First-principles data

According to DFT-r2SCAN, intermetallic LaMgIn2 in Fm-3m has a real part ε1 of the complex permittivity for 633 nm light of -10 and an imaginary part of the dielectric constant at a wavelength of 633 nm of 17.